Simulation summary

Compound	Symmetry	Theory	Mean atomic volume [A^3/atom]
NiPt2Zn	P4/mmm	DFT-PBE	14.0